Calculated properties

monoclinic Na3CoF6 (P2_1/c) / PBE+U (remark: other calculations of this phase find no net moment) / magnetic moment per formula unit 4.0 μB
triclinic Ba7CdAl16O32 (P1) / r²SCAN0 / net moment m per formula unit 0.00 μB
orthorhombic Sc2CoIn (Cmmm) / r²SCAN (remark: doubtful: it relaxed to a cell whose proportions differ from the given one's by over 8%; another spin order may be lower) / magnetic moment 0.96 μB/formula unit
monoclinic SbPO4 (P2_1/m) / r²SCAN+rVV10 / net moment per formula unit 0.00 μB